Computed values

* NbAl8 in I4/mmm: optPBE-vdW cell volume V 299.5 Å³, number of atoms in the cell 18
* TiTaF<sub>7</sub> in Cm: r²SCAN+U+rVV10 cell volume V 503.3 Å³, number of atoms in the cell 36
* beta-sodium ferrite: r²SCAN+U cell volume V (Z = 4) 217.3 Å³, volume per atom 13.58 Å³
* TiIrRuAl<sub>6</sub> in P4mm: DFT-PBEsol cell volume V 158.0 Å³, number of formula units Z 1, volume per atom 17.56 Å³
* demicheleite-(Br) (bismuth sulfobromide) in Pnma: PBE+D3(BJ) cell volume V 321.6 Å³, number of atoms in the cell 12
* Hg<sub>7</sub>Se<sub>2</sub> in P-4m2: r²SCAN+rVV10 cell volume V (Z = 1) 239.1 Å³
* Ni<sub>4</sub>GaGe in Pmc2<sub>1</sub>: r²SCAN+rVV10 cell volume V 135.8 Å³, number of formula units Z 2
* CuGe2As3 in Cc: DFT-PBEsol cell volume V 523.7 Å³, number of formula units Z 4, volume per atom 21.82 Å³
* LiPt<sub>2</sub>B<sub>2</sub> in I4/mmm: DFT-PBEsol cell volume V (Z = 2) 115.8 Å³, volume per atom 11.58 Å³
* Sr<sub>4</sub>RhSbO<sub>8</sub> in C2/m: PET-MAD-S 1.6 (machine-learned potential) cell volume V (Z = 2) 400.4 Å³, volume per atom 14.30 Å³
* ScCo<sub>2</sub>Ge<sub>2</sub> in Pbcm: DFT-PBE cell volume V (20 atoms) 282.6 Å³
* Pd<sub>5</sub>In<sub>2</sub>Ge in Pbam: DFT-r2SCAN cell volume V 258.9 Å³, number of atoms in the cell 16
* Ba2SbBr in Fm-3m: r²SCAN+rVV10 cell volume V 572.5 Å³, number of atoms in the cell 16, volume per atom 35.78 Å³
* Ag<sub>2</sub>ZnSnS<sub>3</sub>Se in P1: DFT-HSE06 cell volume V 192.7 Å³, number of formula units Z 1
* Sr<sub>2</sub>Pd<sub>2</sub>GaAl in Ibam: DFT-r2SCAN cell volume V 579.6 Å³, number of formula units Z 4, volume per atom 24.15 Å³
* Li<sub>2</sub>PdF<sub>6</sub> in P4<sub>2</sub>/mnm: r²SCAN0 cell volume V 187.6 Å³, number of formula units Z 2
* Sc4SiGeS2 in I-4m2: rev-vdW-DF2 cell volume V 304.3 Å³, number of atoms in the cell 16
* rhombohedral bismuth ferrite in R3c: DFT-PBEsol (remark: not the ground state; doubtful) cell volume V (hexagonal axes) 345.4 Å³, number of atoms in the cell 30
* Pb2ZnReO6 in I4/m: MACE-MPA-0 (machine-learned potential) cell volume V 262.7 Å³, number of atoms in the cell 20, volume per atom 13.13 Å³
* SnSiO<sub>4</sub> in P321: MACE-MPA-0 (machine-learned potential) cell volume V (12 atoms) 238.6 Å³, volume per atom 19.88 Å³
* Ca<sub>6</sub>SeTe<sub>5</sub> in C2/m: DFT-r2SCAN cell volume V 753.3 Å³, number of formula units Z 2
* Ge<sub>5</sub>Sn<sub>3</sub>C<sub>6</sub> in Cm: DFT-HSE06 cell volume V (28 atoms) 453.6 Å³, volume per atom 16.20 Å³
* SrPt<sub>3</sub>B<sub>2</sub> in P6/mmm: DFT-r2SCAN cell volume V 86.88 Å³, number of atoms in the cell 6
* K<sub>2</sub>LaSbTe<sub>3</sub>S in Pm: DFT-r2SCAN cell volume V (Z = 1) 285.6 Å³